DFT results

Ru2As3P in Pm, +2.4% biaxial strain in the (001) plane / hybrid DFT (HSE06) / distance from As to its farthest first-shell neighbor: 2.540 Å / relative change in the (001) interplanar spacing: -0.830 %
cubic Al₂₀Cr₂Gd in Fd3̄m, no. 227 / DFT (r2SCAN) (remark: metallic, and in good metals electrons carry most of the heat) / B/G ratio: 1.55 / longitudinal sound velocity: 6.91 km s⁻¹ / v_t: 4.06 km s⁻¹ / average sound velocity: 4.50 km s⁻¹ / Θ_D: 531 K / minimal lattice thermal conductivity (k_min): 1.3 W/m-K
cubic cesium hexabromostannate, at 300 K / r²SCAN+rVV10 / cubic force at classical thermal amplitudes (% of harmonic): 24 / four-phonon share of heat-carrying phonon scattering in per cent: 19 / percentage of lattice thermal conductivity from wave-like tunnelling: 16
β-tellurium monoiodide, CB electrons / r²SCAN + SOC (remark: The undoped crystal's own electrons and holes change the coefficient by 10 μV/K or more up to 10¹⁹ per cm³ at 900 K, and the second set's often at heavier doping and lower temperature too. Those values hang on the gap, and on giving electrons and holes the same relaxation time. r2SCAN usually makes a gap too narrow) / thermoelectric power (TEP) at 900 K with doping of 1e+18 per cubic centimetre: -363 μV/K / thermoelectric power (TEP) at 900 K with doping of 1e+19 per cubic centimetre: -402 μV/K / thermoelectric power (TEP) at 900 K with doping of 1e+20 per cubic centimetre: -224 μV/K / thermoelectric power (TEP) at 900 K with doping of 1e+21 per cubic centimetre: -67 μV/K
monoclinic PdSb₃Se₆ in P2₁/m, no. 11 / r²SCAN+rVV10 / density of states at the Fermi level: 0.23 per eV per atom
rhombohedral GaAu₂Sr in R3̄m, no. 166 / WC / average DOS within approximately ±0.2 eV of the Fermi level: 0.444 states/eV per atom / ⟨v_F⟩: 7.863 10⁵ m/s
monoclinic MnAs₂O₄ in P2₁/c, no. 14 / r²SCAN+U / maximum local moment m_max: 4.07 Bohr magnetons / saturation magnetization: 0.00 T / energy advantage of parallel spin alignment over the best alternative arrangement: -50 meV per magnetic atom
orthorhombic HgCs₂Se₂ in Pbam, no. 55 / r²SCAN+rVV10 / energy above the ground-state hull: 0.0 meV/atom / energy of cohesion: 2.59 eV/atom / density: 5.19 g/cm³ / ΔE_f with SOC: -1.056 eV/atom
triclinic C₁₀H₉BrCuNS in P1̄, no. 2 / r²SCAN+rVV10 / dE_g/dP: -28.2 meV/GPa / calculated bandgap volume deformation potential α_V: 0.31 eV / calculated volume deformation potential of the minimum direct band gap: 0.26 eV / modulus of hydrostatic compression: 11.1 GPa
tetragonal CdGeN₂ (cadmium germanium nitride) in I4̄2d, no. 122, +0.8% biaxial strain in the (001) plane / DD-r²SCANH / calculated min. direct gap: 2.094 eV
cubic Cr₄Co₃LuO₁₂ in Im3̄, no. 204 / DFT (r2SCAN) / density: 6.53 g/cm³ / energy relative to the most stable decomposition products: 91 meV/atom / energy of cohesion: 5.45 eV/atom
La3CuGeS7 in P63, Cu and Ge on each other's sites, charge: 0 / DFT (r2SCAN) / formation energy of a close antisite pair: 2.77 eV
tetragonal In₄ScY₅ in P4/mmm, no. 123 / DFT (r2SCAN) / net magnetic moment μ: 0.00 μB/atom
TaB/ZnS(110) / DFT (r2SCAN) / specific interfacial energy: 1.84 J/m²
monoclinic SnRuLa₃ in Pm, no. 6 / DFT (r2SCAN) / orbital-resolved DOS at E_F for La 5d (eV⁻¹ per La atom): 0.70 / orbital-resolved DOS at E_F for La 4f (eV⁻¹ per La atom): 0.075 / orbital-resolved DOS at E_F for Ru 4d (eV⁻¹ per Ru atom): 0.25 / orbital-resolved DOS at E_F for Sn 5s (eV⁻¹ per Sn atom): 0.013 / orbital-resolved DOS at E_F for Sn 5p (eV⁻¹ per Sn atom): 0.20
tetragonal AlYO₂S in P4mm, no. 99 / DFT (r2SCAN) / energy above the ground-state hull: 72 meV/atom / energy of cohesion: 6.33 eV/atom / density: 4.10 g/cm³